We ran r²SCAN on hexagonal Mg₃Pd₂CuIn₃ in P6̄2m and found that its absorption of a small sphere in water (400 to 700 nm) is 16 μm²/μm³ and its absorption of a small sphere in water (700 to 1350 nm) is 2.9 μm²/μm³.